amorphous Zn55In45 oxide was studied in r2SCAN (remark: a learned potential made the glass), where its ε$_s$ equals 14.2. C$_8$H$_{12}$O$_4$S (#4) was studied in HSE06, where its calculated bandgap energy equals 5.29 eV. Within r2SCAN+rVV10, C$_{16}$H$_{14}$BaO$_8$ (#15) is found to have an electron density-of-states effective mass of 10 m_0, a CB effective density of states at 300 K of 8.5e+20 per cm³, a splitting between the lowest and second-lowest conduction bands of 0.00 eV, a valence-band hole effective mass of 16 m_0, a hole DOS effective mass of 16 m_0 and an effective density of states at the valence band edge at 300 K of 1.6e+21 per cm³. FePtSb4 (P2/m) was studied in r2SCAN, where its mean net atomic charge of Fe from Bader analysis equals 0.04 e, its mean net atomic charge of Pt from Bader analysis equals -0.88 e and its mean net atomic charge of Sb from Bader analysis equals 0.21 e. Within r2SCAN, Pt$_3$Cu$_2$ (#166) is found to have a bulk resistivity times mean free path along the axis where the product is largest of 10.4 ×10⁻¹⁶ Ω m². Within HSE06, alpha-RbN$_3$ is found to have a calculated smallest direct band-gap energy E$_g$,dir of 5.54 eV and a calculated fundamental gap including spin–orbit effects of 5.54 eV. Within PET-OMAD-S (machine-learned potential), Cs$_6$BiSbSe$_6$ (#160) is found to have a cell volume per atom of 39.3 Å3/atom. Within r2SCAN, LaMg$_6$In$_2$ (#123) is found to have a real part of the relative permittivity at 633 nm of -17 and an imaginary part of the relative permittivity at 633 nm of 24. Free carriers (electrons) in TlClO$_4$ (#62) was studied in r2SCAN + spin-orbit coupling, where its thermoelectric power at 300 K and a carrier density of 1e+18 cm⁻³ equals -549 μV K⁻¹, its thermoelectric power at 300 K and a carrier density of 1e+19 cm⁻³ equals -353 μV K⁻¹, its thermoelectric power at 300 K and a carrier density of 1e+20 cm⁻³ equals -175 μV K⁻¹ and its thermoelectric power at 300 K and a carrier density of 1e+21 cm⁻³ equals -67 μV K⁻¹. Valence-band holes in BaLa$_2$ZnS$_5$ (#140) was studied in HSE06 + spin-orbit coupling, where its thermoelectric power at 600 K and a carrier density of 1e+18 cm⁻³ equals 626 μV K⁻¹, its thermoelectric power at 600 K and a carrier density of 1e+19 cm⁻³ equals 429 μV K⁻¹, its thermoelectric power at 600 K and a carrier density of 1e+20 cm⁻³ equals 242 μV K⁻¹ and its thermoelectric power at 600 K and a carrier density of 1e+21 cm⁻³ equals 91 μV K⁻¹. BeCdSn$_2$As$_4$ (#121) was studied in HSE06 + spin-orbit coupling, where its undoped electrical conductivity over relaxation time along the a axis at 300 K equals 1.1e-05 ×10¹⁸ per Ω m s, its undoped electrical conductivity over relaxation time along the a axis at 600 K equals 0.013 ×10¹⁸ per Ω m s, its undoped electrical conductivity over relaxation time along the a axis at 900 K equals 0.19 ×10¹⁸ per Ω m s, its ratio of c-axis electrical conductivity to relaxation time at 300 K without doping equals 9.3e-06 ×10¹⁸ per Ω m s, its ratio of c-axis electrical conductivity to relaxation time at 600 K without doping equals 0.011 ×10¹⁸ per Ω m s and its ratio of c-axis electrical conductivity to relaxation time at 900 K without doping equals 0.16 ×10¹⁸ per Ω m s. Within r2SCAN, 5H-CaAlSi is found to have a bulk modulus of 59 GPa. Within r2SCAN, Ta$_2$CoAl$_3$ (#194) is found to have a log-log slope of magnetic moment versus volume of 2.96 and a K of 179 GPa. LaNiO$_2$(O$_2$) (#2) (600 K) was studied in r2SCAN+U, where its third-order force as a percentage of the second-order force for classical thermal displacements equals 24, its Γ$_{4ph}$ as a percentage of Γ$_{total}$ for heat-carrying phonons equals 13 and its coherence contribution to lattice thermal conductivity in percent equals 9. Ca2RhIrGe2 (Ibam) was studied in r2SCAN, where its unscreened Drude plasma energy equals 2.93 eV, its lowest of the three principal unscreened plasma energies equals 2.80 eV, its lowest-energy plasmon equals 14.29 eV, its solar absorptance at zero transmittance equals 52 %, its T$_{lum}$ (film thickness 10 nm) equals 29 % and its hyperbolic bandwidth equals 0.00 eV. Within r2SCAN+rVV10, a Ru (10$\bar{1}$0) contact to 1L-ZrS$_2$ (remark: the sheet didn't stay whole) is found to have an energy per unit area to separate the interface into unrelaxed slabs of 2.48 J m⁻², an interface distance d of 1.60 Å, a work function Φ of the contact of 4.84 eV and a vacuum level change (sheet-covered minus bare surface) of 0.493 eV. A (10$\bar{1}$1) slab of Al$_2$(SeO$_3$)$_3$ (#176) (top layer a half-occupied layer of O, then Se, from the bulk band edges) was studied in HSE06, where its CBM depth below vacuum equals 1.75 eV. Within optB86b-vdW, GeSb$_4$Se$_4$ (#164) is found to have a D$_{calc}$ of 5.98 g/cm3, an energy above the convex hull of competing phases of 10 meV atom⁻¹ and a density of states at the Fermi energy of 0.02 per eV per atom. Rb3Sr(PO4)2 (C2/m) was studied in r2SCAN, where its electron mass 5° off the [101] direction equals 0.87 m_0, its electron mass 12° off the [10$\bar{1}$] direction equals 8.4 m_0 and its electron mass parallel to the b-axis equals 10 m_0. AgRh$_5$S$_8$ (#216) was studied in r2SCAN (remark: metallic, and in good metals electrons carry most of the heat), where its B/G equals 4.23, its longitudinal sound velocity equals 5.12 km s⁻¹, its transverse wave speed c$_T$ equals 2.17 km s⁻¹, its mean sound velocity v$_m$ equals 2.45 km s⁻¹, its Debye temperature θ$_D$ equals 280 K and its minimal lattice thermal conductivity (k$_{min}$) equals 0.77 W m⁻¹ K⁻¹. CaB4 (Pnma) was studied in PBEsol, where its formation enthalpy equals -0.35 eV per atom. Within r2SCAN+U, NiCaP2O7 (1 0 1) (P-1, #2) (terminated by 2 O over Ni) is found to have a magnetic moment within the atomic spheres of the uppermost Ni atoms of 1.68 μB. CuAuIn2Se4 (I-42m) was studied in r2SCAN+rVV10, where its cell volume per atom equals 25.6 Å3/atom. Sc$_2$RhZn (#51) was studied in r2SCAN, where its intensity reflection coefficient at 450 nm equals 38 %, its intensity reflection coefficient at 550 nm equals 44 %, its intensity reflection coefficient at 633 nm equals 52 % and its intensity reflection coefficient at 650 nm equals 54 %. Within r2SCAN, iridium-193 Mössbauer spectra of SrIrGe$_2$ (#63) is found to have an Ir isomer shift relative to Ir metal of 0.28 mm/s. Fm$\bar{3}$m Ag (100)/P4/mmm TiAlN$_2$ (001) [rock salt (100)] was studied in r2SCAN+rVV10, where its work of separation (WoS) equals 1.94 J m⁻², its shortest interatomic distance across the interface equals 2.51 Å and its contact potential difference Φ(film) − Φ(substrate) equals 2.62 eV. Within r2SCAN, CaZrTeO$_6$ (#163) is found to have a B/G of 2.02, a longitudinal sound velocity of 5.99 km s⁻¹, a transverse wave speed c$_T$ of 3.27 km s⁻¹, a mean sound velocity v$_m$ of 3.65 km s⁻¹, a Debye temperature θ$_D$ of 455 K and a minimal lattice thermal conductivity (k$_{min}$) of 1.2 W m⁻¹ K⁻¹. Within r2SCAN, Na3Ca2NbO6 (Fddd) is found to have a m$_e$* along a of 1.1 m_0, an effective electron mass in the c direction of 2.3 m_0 and an electron mass parallel to the b-axis of 3.0 m_0. Within PET-MAD-S 1.6 (machine-learned potential), InAl$_2$ (#164) is found to have a formation enthalpy of 0.15 eV per atom. RhPd$_4$Cu$_5$ (#123) was studied in r2SCAN, where its local magnetic moment on Rh equals 0.94 μB. Within r2SCAN, Y$_3$CoAg (#2) is found to have a maximum spin moment within an atomic sphere of 1.22 μB. Within r2SCAN, Ru2CeGe2 (I4/mmm, #139) is found to have an average Bader volume per Ce atom of 20.2 Å3, an average Bader volume per Ru atom of 18.7 Å3 and an average Bader volume per Ge atom of 16.8 Å3.